Computed values

formula & symmetry & method & conventional cell volume (16 atoms) [Å³] \\
\hline
Mg3ZnTe4 & I-42m & r²SCAN & 519.2 \\